When Mn<sub>2</sub>MoN in P-6m2 is calculated with HSE06, the magnetic moment is 1.30 Bohr magnetons per atom.
We ran MS1 on Fe2P2O7 in P21/c and found that its magnetic moment is 0.73 Bohr magnetons per atom.
We ran r²SCAN on Ta<sub>2</sub>Ni<sub>3</sub>Si in P6<sub>3</sub>/mmc and found that its magnetic moment is 0.48 Bohr magnetons per atom.
We ran r²SCAN on Cr4Al2SiC in P-6m2 (remark: doubtful) and found that its magnetic moment is 0.76 Bohr magnetons per atom.
We ran HSE06 on Rb<sub>2</sub>NaHoF<sub>6</sub> in I4/m and found that its magnetic moment is 0.40 Bohr magnetons per atom.
When Hf4W7Tc3Zn2 in P4/mmm is calculated with r²SCAN, the magnetic moment is 0.00 Bohr magnetons per atom.
When Mn<sub>7</sub>FeNO<sub>17</sub> in P1 is calculated with r²SCAN+U, the magnetic moment is 0.00 Bohr magnetons per atom.
We ran r²SCAN on Sr2CrWO6 in I4/m and found that its magnetic moment is 0.20 Bohr magnetons per atom.
We ran HSE06 on a (010) slab of CoPt<sub>3</sub>Ni<sub>3</sub> (approximately 7 Å thick, indexed in the ordered unit cell, with Pd on the outermost Pt sites) and found that its magnetic moment is 0.85 Bohr magnetons per atom.
When LaF in I41/amd is calculated with r²SCAN+rVV10, the magnetic moment is 0.00 Bohr magnetons per atom.
We ran r²SCAN+rVV10 on Rb4PdPtAs2 in C2/m and found that its magnetic moment is 0.13 Bohr magnetons per atom.
When InAlSb2 in P-4m2 is calculated with HSEsol, the magnetic moment is 0.00 Bohr magnetons per atom.
When Mn<sub>2</sub>CrGa in P4/mmm is calculated with r²SCAN, the magnetic moment is 1.04 Bohr magnetons per atom.
We ran r²SCAN on V2FeNi3 in P4/mmm and found that its magnetic moment is 0.59 Bohr magnetons per atom.
When Cr<sub>6</sub>O<sub>11</sub> in P-1 is calculated with r²SCAN+U, the magnetic moment is 0.82 Bohr magnetons per atom.
When CrVS<sub>3</sub> in P2<sub>1</sub>/m is calculated with r²SCAN, the magnetic moment is 0.00 Bohr magnetons per atom.
We ran r²SCAN on Sr<sub>2</sub>Cu<sub>2</sub>ZrS<sub>5</sub> in C2/m and found that its magnetic moment is 0.00 Bohr magnetons per atom.
When KCdCrF6 in P-31c is calculated with r²SCAN+U, the magnetic moment is 0.33 Bohr magnetons per atom.
When Rb<sub>2</sub>MgPu<sub>3</sub>O<sub>12</sub> in P-1 is calculated with r²SCAN+U, the magnetic moment is 0.11 Bohr magnetons per atom.
We ran PBEsol on N24NaSb6Sc27 in P31m and found that its magnetic moment is 0.00 Bohr magnetons per atom.
When CeGePd2 in Pnma is calculated with r²SCAN, the magnetic moment is 0.26 Bohr magnetons per atom.
When VFe<sub>14</sub>Zn in Cmmm is calculated with r²SCAN, the magnetic moment is 2.10 Bohr magnetons per atom.
We ran PBEsol on CsSc<sub>16</sub>Te<sub>20</sub> in P-6m2 and found that its magnetic moment is 0.00 Bohr magnetons per atom.
We ran r²SCAN+rVV10 on KTaO<sub>2</sub> in P6<sub>3</sub>/mmc and found that its magnetic moment is 0.00 Bohr magnetons per atom.